Simulation summary

derived from HSE06, and from the study of self-trapping (r²SCAN, with the carrier's self-interaction removed), with any spin-orbit correction gives Zn7GeS12H12Cl4 (C2, no. 5) a calculated E_g (incl. any SOC shift) − STH level depth of 2.19 eV.